Computed values

| Crystal | Symmetry | Functional | Result |
|---|---|---|---|
| Ni2RhGa3 | P4/mmm | DFT (r2SCAN) | plasma frequency 5.55 eV; square root of the mean-square Fermi velocity 6.64 ×10⁵ m/s; interconnect figure of merit ρλ 11.0 ×10⁻¹⁶ Ω m²; plasma frequency along the direction where it is lowest 5.01 eV; Drude plasma energy (maximum over directions) 5.81 eV; figure of merit ρλ along the optimal transport axis 10.2 ×10⁻¹⁶ Ω m² |
| calcium lanthanum boride (CaLaB₁₂) | P4/mmm | DFT (r2SCAN) | plasma frequency 4.02 eV; square root of the mean-square Fermi velocity 8.89 ×10⁵ m/s; interconnect figure of merit ρλ 27.4 ×10⁻¹⁶ Ω m²; plasma frequency along the direction where it is lowest 3.72 eV; Drude plasma energy (maximum over directions) 4.15 eV; figure of merit ρλ along the optimal transport axis 25.6 ×10⁻¹⁶ Ω m² |
| ScHf3As4 | I4/mmm | DFT (r2SCAN) | plasma frequency 5.27 eV; square root of the mean-square Fermi velocity 7.60 ×10⁵ m/s; interconnect figure of merit ρλ 14.1 ×10⁻¹⁶ Ω m²; plasma frequency along the direction where it is lowest 3.70 eV; Drude plasma energy (maximum over directions) 5.90 eV; figure of merit ρλ along the optimal transport axis 11.6 ×10⁻¹⁶ Ω m² |
| strontium nickel zinc germanide (SrNiZnGe₂) | I4̄m2 | DFT (r2SCAN) | plasma frequency 4.94 eV; square root of the mean-square Fermi velocity 6.70 ×10⁵ m/s; interconnect figure of merit ρλ 13.9 ×10⁻¹⁶ Ω m²; plasma frequency along the direction where it is lowest 4.67 eV; Drude plasma energy (maximum over directions) 5.43 eV; figure of merit ρλ along the optimal transport axis 12.4 ×10⁻¹⁶ Ω m² |
| Y-Mg-Pd compound Y₃MgPd₂ | P4/mmm | DFT (r2SCAN) | plasma frequency 4.46 eV; square root of the mean-square Fermi velocity 5.07 ×10⁵ m/s; interconnect figure of merit ρλ 13.3 ×10⁻¹⁶ Ω m²; plasma frequency along the direction where it is lowest 3.60 eV; Drude plasma energy (maximum over directions) 4.84 eV; figure of merit ρλ along the optimal transport axis 11.9 ×10⁻¹⁶ Ω m² |
| scandium copper silicide (ScCuSi) | P6̄2m | DFT (r2SCAN) | plasma frequency 2.15 eV; square root of the mean-square Fermi velocity 4.06 ×10⁵ m/s; interconnect figure of merit ρλ 44.6 ×10⁻¹⁶ Ω m²; plasma frequency along the direction where it is lowest 1.78 eV; Drude plasma energy (maximum over directions) 2.74 eV; figure of merit ρλ along the optimal transport axis 28.7 ×10⁻¹⁶ Ω m² |
| Sr-Mg-In compound SrMg₄In | Pmma | DFT (r2SCAN) | plasma frequency 3.43 eV; square root of the mean-square Fermi velocity 6.08 ×10⁵ m/s; interconnect figure of merit ρλ 27.3 ×10⁻¹⁶ Ω m²; plasma frequency along the direction where it is lowest 2.80 eV; Drude plasma energy (maximum over directions) 3.79 eV; figure of merit ρλ along the optimal transport axis 22.8 ×10⁻¹⁶ Ω m² |
| Zr3Co3Zn | Cmcm | DFT (r2SCAN) | plasma frequency 3.23 eV; square root of the mean-square Fermi velocity 3.23 ×10⁵ m/s; interconnect figure of merit ρλ 16.6 ×10⁻¹⁶ Ω m²; plasma frequency along the direction where it is lowest 2.16 eV; Drude plasma energy (maximum over directions) 4.29 eV; figure of merit ρλ along the optimal transport axis 10.4 ×10⁻¹⁶ Ω m² |
| Co-Sn compound CoSn₃ | P2₁/m | DFT (r2SCAN) | plasma frequency 3.81 eV; square root of the mean-square Fermi velocity 5.94 ×10⁵ m/s; interconnect figure of merit ρλ 25.0 ×10⁻¹⁶ Ω m²; plasma frequency along the direction where it is lowest 3.18 eV; Drude plasma energy (maximum over directions) 4.19 eV; figure of merit ρλ along the optimal transport axis 22.2 ×10⁻¹⁶ Ω m² |
| Rh3PtIn4 | I4/mmm | DFT (r2SCAN) | plasma frequency 5.21 eV; square root of the mean-square Fermi velocity 6.21 ×10⁵ m/s; interconnect figure of merit ρλ 12.1 ×10⁻¹⁶ Ω m²; plasma frequency along the direction where it is lowest 4.01 eV; Drude plasma energy (maximum over directions) 5.72 eV; figure of merit ρλ along the optimal transport axis 9.59 ×10⁻¹⁶ Ω m² |
| BaSbSe3 | P21/c | r2SCAN+rVV10 | plasma frequency 1.43 eV; square root of the mean-square Fermi velocity 5.35 ×10⁵ m/s; interconnect figure of merit ρλ 147 ×10⁻¹⁶ Ω m²; plasma frequency along the direction where it is lowest 0.24 eV; Drude plasma energy (maximum over directions) 2.41 eV; figure of merit ρλ along the optimal transport axis 53.6 ×10⁻¹⁶ Ω m² |
| Mg3Rh3Ga | Cmmm | DFT (r2SCAN) | plasma frequency 4.58 eV; square root of the mean-square Fermi velocity 6.81 ×10⁵ m/s; interconnect figure of merit ρλ 16.9 ×10⁻¹⁶ Ω m²; plasma frequency along the direction where it is lowest 4.40 eV; Drude plasma energy (maximum over directions) 4.92 eV; figure of merit ρλ along the optimal transport axis 15.2 ×10⁻¹⁶ Ω m² |
| molybdenum aluminum carbide (Mo₃Al₂C) | P4₁32 | DFT (r2SCAN) | plasma frequency 2.16 eV; square root of the mean-square Fermi velocity 2.07 ×10⁵ m/s; interconnect figure of merit ρλ 23.9 ×10⁻¹⁶ Ω m² |
| InSb₄Te₇ | P3̄m1 | r2SCAN+rVV10 | plasma frequency 1.44 eV; square root of the mean-square Fermi velocity 3.14 ×10⁵ m/s; interconnect figure of merit ρλ 78.2 ×10⁻¹⁶ Ω m²; plasma frequency along the direction where it is lowest 0.87 eV; Drude plasma energy (maximum over directions) 1.66 eV; figure of merit ρλ along the optimal transport axis 61.0 ×10⁻¹⁶ Ω m² |
| Co-Ag-Zn compound CoAg₂Zn₅ | I4/mmm | DFT (r2SCAN) | plasma frequency 4.96 eV; square root of the mean-square Fermi velocity 8.35 ×10⁵ m/s; interconnect figure of merit ρλ 17.8 ×10⁻¹⁶ Ω m²; plasma frequency along the direction where it is lowest 3.95 eV; Drude plasma energy (maximum over directions) 5.39 eV; figure of merit ρλ along the optimal transport axis 15.5 ×10⁻¹⁶ Ω m² |
| Nb-V-Rh compound Nb₂VRh | P4₂/mmc | DFT (r2SCAN) | plasma frequency 3.26 eV; square root of the mean-square Fermi velocity 2.89 ×10⁵ m/s; interconnect figure of merit ρλ 14.9 ×10⁻¹⁶ Ω m²; plasma frequency along the direction where it is lowest 2.58 eV; Drude plasma energy (maximum over directions) 3.55 eV; figure of merit ρλ along the optimal transport axis 13.0 ×10⁻¹⁶ Ω m² |
| barium gold germanide (Ba₂Au₂Ge) | C2/m | DFT (r2SCAN) | plasma frequency 2.08 eV; square root of the mean-square Fermi velocity 3.82 ×10⁵ m/s; interconnect figure of merit ρλ 46.4 ×10⁻¹⁶ Ω m²; plasma frequency along the direction where it is lowest 1.04 eV; Drude plasma energy (maximum over directions) 2.87 eV; figure of merit ρλ along the optimal transport axis 25.2 ×10⁻¹⁶ Ω m² |
| Y-Ni-Rh compound Y₂NiRh | Amm2 | DFT (r2SCAN) | plasma frequency 3.94 eV; square root of the mean-square Fermi velocity 4.82 ×10⁵ m/s; interconnect figure of merit ρλ 15.9 ×10⁻¹⁶ Ω m²; plasma frequency along the direction where it is lowest 3.31 eV; Drude plasma energy (maximum over directions) 4.34 eV; figure of merit ρλ along the optimal transport axis 13.6 ×10⁻¹⁶ Ω m² |
| Rh-Ir-Al compound Rh₂IrAl₃ | P4/mmm | DFT (r2SCAN) | plasma frequency 4.34 eV; square root of the mean-square Fermi velocity 6.82 ×10⁵ m/s; interconnect figure of merit ρλ 20.8 ×10⁻¹⁶ Ω m² |
| Pt-Au-Ga compound Pt₉AuGa₂ | P4/mmm | DFT (r2SCAN) | plasma frequency 4.47 eV; square root of the mean-square Fermi velocity 3.52 ×10⁵ m/s; interconnect figure of merit ρλ 9.73 ×10⁻¹⁶ Ω m²; plasma frequency along the direction where it is lowest 3.43 eV; Drude plasma energy (maximum over directions) 4.91 eV; figure of merit ρλ along the optimal transport axis 8.09 ×10⁻¹⁶ Ω m² |
| Ti2InB2 | Cmmm | DFT (r2SCAN) | plasma frequency 3.67 eV; square root of the mean-square Fermi velocity 4.06 ×10⁵ m/s; interconnect figure of merit ρλ 16.2 ×10⁻¹⁶ Ω m²; plasma frequency along the direction where it is lowest 2.88 eV; Drude plasma energy (maximum over directions) 4.55 eV; figure of merit ρλ along the optimal transport axis 10.9 ×10⁻¹⁶ Ω m² |
| Hf-Ir compound HfIr | P2₁/m | DFT (r2SCAN) | plasma frequency 4.89 eV; square root of the mean-square Fermi velocity 6.22 ×10⁵ m/s; interconnect figure of merit ρλ 13.1 ×10⁻¹⁶ Ω m²; plasma frequency along the direction where it is lowest 3.83 eV; Drude plasma energy (maximum over directions) 5.94 eV; figure of merit ρλ along the optimal transport axis 9.03 ×10⁻¹⁶ Ω m² |
| scandium palladium antimonide (Sc₂Pd₉Sb) | P4/mmm | DFT (r2SCAN) | plasma frequency 2.78 eV; square root of the mean-square Fermi velocity 5.16 ×10⁵ m/s; interconnect figure of merit ρλ 36.1 ×10⁻¹⁶ Ω m²; plasma frequency along the direction where it is lowest 2.11 eV; Drude plasma energy (maximum over directions) 3.06 eV; figure of merit ρλ along the optimal transport axis 31.3 ×10⁻¹⁶ Ω m² |
| MoBe12 | I4/mmm | DFT (r2SCAN) | plasma frequency 4.03 eV; square root of the mean-square Fermi velocity 6.63 ×10⁵ m/s; interconnect figure of merit ρλ 23.0 ×10⁻¹⁶ Ω m²; plasma frequency along the direction where it is lowest 3.50 eV; Drude plasma energy (maximum over directions) 4.93 eV; figure of merit ρλ along the optimal transport axis 16.3 ×10⁻¹⁶ Ω m² |
| lanthanum nickel antimonide (La₂Ni₉Sb) | Cmmm | DFT (r2SCAN) | plasma frequency 2.53 eV; square root of the mean-square Fermi velocity 2.37 ×10⁵ m/s; interconnect figure of merit ρλ 20.5 ×10⁻¹⁶ Ω m²; plasma frequency along the direction where it is lowest 2.32 eV; Drude plasma energy (maximum over directions) 2.77 eV; figure of merit ρλ along the optimal transport axis 17.2 ×10⁻¹⁶ Ω m² |
| Sc-Mg compound ScMg₂ | I4₁/amd | DFT (r2SCAN) | plasma frequency 2.34 eV; square root of the mean-square Fermi velocity 2.50 ×10⁵ m/s; interconnect figure of merit ρλ 25.1 ×10⁻¹⁶ Ω m²; plasma frequency along the direction where it is lowest 1.86 eV; Drude plasma energy (maximum over directions) 2.54 eV; figure of merit ρλ along the optimal transport axis 21.0 ×10⁻¹⁶ Ω m² |
| Rb2PaO4 | I4/mmm | DFT (r2SCAN) | plasma frequency 1.11 eV; square root of the mean-square Fermi velocity 2.04 ×10⁵ m/s; interconnect figure of merit ρλ 87.9 ×10⁻¹⁶ Ω m²; plasma frequency along the direction where it is lowest 0.13 eV; Drude plasma energy (maximum over directions) 1.36 eV; figure of merit ρλ along the optimal transport axis 58.9 ×10⁻¹⁶ Ω m² |
| lanthanum cobalt rhodium boride (La₂Co₂Rh₃B₄) | Fmmm | DFT (r2SCAN) | plasma frequency 2.67 eV; square root of the mean-square Fermi velocity 3.14 ×10⁵ m/s; interconnect figure of merit ρλ 23.3 ×10⁻¹⁶ Ω m²; plasma frequency along the direction where it is lowest 1.75 eV; Drude plasma energy (maximum over directions) 3.67 eV; figure of merit ρλ along the optimal transport axis 13.3 ×10⁻¹⁶ Ω m² |
| scandium indium selenide (Sc₃InSe) | P2₁/m | DFT (r2SCAN) | plasma frequency 1.89 eV; square root of the mean-square Fermi velocity 2.33 ×10⁵ m/s; interconnect figure of merit ρλ 33.5 ×10⁻¹⁶ Ω m²; plasma frequency along the direction where it is lowest 1.30 eV; Drude plasma energy (maximum over directions) 2.60 eV; figure of merit ρλ along the optimal transport axis 17.8 ×10⁻¹⁶ Ω m² |
| strontium lanthanum selenide (SrLa₅Se₈) | I4̄ | r2SCAN+rVV10 | plasma frequency 1.41 eV; square root of the mean-square Fermi velocity 1.76 ×10⁵ m/s; interconnect figure of merit ρλ 45.6 ×10⁻¹⁶ Ω m²; plasma frequency along the direction where it is lowest 1.35 eV; Drude plasma energy (maximum over directions) 1.51 eV; figure of merit ρλ along the optimal transport axis 41.9 ×10⁻¹⁶ Ω m² |
| strontium silver lead chloride (SrAgPb₂Cl₈) | P2/m | r2SCAN+rVV10 | plasma frequency 1.51 eV; square root of the mean-square Fermi velocity 3.44 ×10⁵ m/s; interconnect figure of merit ρλ 75.3 ×10⁻¹⁶ Ω m²; plasma frequency along the direction where it is lowest 0.18 eV; Drude plasma energy (maximum over directions) 2.60 eV; figure of merit ρλ along the optimal transport axis 25.6 ×10⁻¹⁶ Ω m² |
| Sr6Al2Sn | Immm | DFT (r2SCAN) | plasma frequency 1.88 eV; square root of the mean-square Fermi velocity 3.22 ×10⁵ m/s; interconnect figure of merit ρλ 54.5 ×10⁻¹⁶ Ω m²; plasma frequency along the direction where it is lowest 1.26 eV; Drude plasma energy (maximum over directions) 2.68 eV; figure of merit ρλ along the optimal transport axis 39.1 ×10⁻¹⁶ Ω m² |